## Nb3Co4Zn (R-3m)
MACE-MPA-0 (machine-learned potential) results
unit-cell volume (hexagonal axes, 24 atoms): 335.1 Å³